Computed values

Q: What does PET-MAD-S 1.6 (machine-learned potential) give for ZnAl2SnN4 (Pm)?
A: The volume of the conventional unit cell (Z = 1) is 95.24 Å³ and the volume per atom is 11.90 Å³.

Task: estimate the PET-OMAD-S+D3(BJ) (machine-learned potential) result for C7H5As (Pc).
Answer: volume of the conventional unit cell (26 atoms) 301.2 Å³

Q: What does r2SCAN+D3(BJ) give for ScB5N6 (P-62m)?
A: The volume of the conventional unit cell is 113.5 Å³, the number of formula units Z is 1 and the volume per atom is 9.462 Å³.

Q: What does GGA-PBEsol give for Sn2AsP (Amm2)?
A: The volume of the conventional unit cell is 552.4 Å³ and the number of atoms in the cell is 24.

Task: estimate the r²SCAN result for BaSr19 (P4/mmm).
Answer: volume of the conventional unit cell (20 atoms) 1155 Å³ and volume per atom 57.76 Å³

Task: estimate the MACE-MPA-0 (machine-learned potential) result for Ba2Ga2O5 (Imma).
Answer: volume of the conventional unit cell 545.6 Å³ and number of formula units Z 4

Q: What does GGA-PBEsol give for aluminum tantalate (P2/c)?
A: The volume of the conventional unit cell (Z = 2) is 120.5 Å³.

Q: What does SevenNet-l3i5 (machine-learned potential) give for Ni3Fe (Fm-3m)?
A: The volume of the conventional unit cell is 177.9 Å³ and the number of formula units Z is 4.

Q: What does vdW-DF-cx give for NaKSe (P4/nmm)?
A: The volume of the conventional unit cell is 181.9 Å³, the number of atoms in the cell is 6 and the volume per atom is 30.31 Å³.

Task: estimate the GGA-PBEsol result for Li3Sn (Fm-3m).
Answer: volume of the conventional unit cell 275.1 Å³ and number of atoms in the cell 16

Task: estimate the PET-OMat-S (machine-learned potential) result for Sc2Zn2Si (C2/m).
Answer: volume of the conventional unit cell (10 atoms) 173.0 Å³

Q: What does r²SCAN give for CuAs3 (I-42d)?
A: The volume of the conventional unit cell is 345.8 Å³, the number of formula units Z is 4 and the volume per atom is 21.61 Å³.

Task: estimate the r2SCAN+U result for Li2PbW3O12 (C2/c).
Answer: volume of the conventional unit cell (Z = 4) 863.3 Å³

Q: What does PET-MAD-S 1.6+D3(BJ) (machine-learned potential) give for Al5PSb4 (R3m)?
A: The volume of the conventional unit cell (hexagonal axes) is 815.4 Å³ and the number of formula units Z is 3.

Task: estimate the r²SCAN result for PbFCl-type lanthanum fluoride selenide (P4/nmm).
Answer: volume of the conventional unit cell 123.9 Å³ and number of atoms in the cell 6

Q: What does r2SCANh give for Li2Mn(CO3)2(O2) (P-1)?
A: The volume of the conventional unit cell is 128.4 Å³ and the number of formula units Z is 1.

Q: What does r²SCAN give for Bi4AuTe5S3 (R3m)?
A: The volume of the conventional unit cell (hexagonal axes) is 1201 Å³, the number of atoms in the cell is 39 and the volume per atom is 30.80 Å³.

Q: What does r²SCAN give for ZnCd3Te4 (Amm2)?
A: The volume of the conventional unit cell is 564.3 Å³ and the number of formula units Z is 2.

Q: What does r2SCAN-L give for HfTa3C4 (Cmmm)?
A: The volume of the conventional unit cell is 183.5 Å³ and the number of formula units Z is 2.

Task: estimate the r²SCAN result for Li2CaGeO4 (I-42m).
Answer: volume of the conventional unit cell 172.8 Å³ and number of formula units Z 2

Task: estimate the r²SCAN result for Fe2Sc3Ga2O10 (R-3m).
Answer: volume of the conventional unit cell (hexagonal axes) 569.2 Å³ and number of formula units Z 3

Task: estimate the LDA result for GaAl2BP4 (Amm2).
Answer: volume of the conventional unit cell (Z = 2) 281.9 Å³

Task: estimate the r2SCAN+SOC result for HfZrPtAu (P4mm).
Answer: volume of the conventional unit cell (4 atoms) 76.08 Å³

Q: What does GGA-PBE give for HfZrN2 (C2/m)?
A: The volume of the conventional unit cell is 286.4 Å³ and the number of formula units Z is 6.

Q: What does r²SCAN give for Sc4MgCo (F-43m)?
A: The volume of the conventional unit cell is 2045 Å³ and the number of atoms in the cell is 96.

Q: What does r²SCAN give for LiAlSi2O6 (C222)?
A: The volume of the conventional unit cell is 260.2 Å³ and the number of atoms in the cell is 20.

Q: What does r²SCAN give for sigma-phase Ta2Al?
A: The volume of the conventional unit cell (Z = 10) is 508.8 Å³ and the volume per atom is 16.96 Å³.

Task: estimate the r²SCAN result for MgZr2As3 (Immm).
Answer: volume of the conventional unit cell 246.2 Å³ and number of atoms in the cell 12

Task: estimate the vdW-DF3-opt2 result for Pd2AuZn6 (P-62m).
Answer: volume of the conventional unit cell (Z = 1) 132.8 Å³

Q: What does r2SCAN+rVV10 give for K2La2PaSe6 (C2/m)?
A: The volume of the conventional unit cell is 743.8 Å³ and the number of formula units Z is 2.

Task: estimate the HSE06 result for Cu3InSnSe2 (R-3m).
Answer: volume of the conventional unit cell (hexagonal axes, Z = 3) 414.2 Å³

Task: estimate the PET-MAD-S 1.6 (machine-learned potential) result for KYCdN2 (P-4m2).
Answer: volume of the conventional unit cell 113.0 Å³ and number of formula units Z 1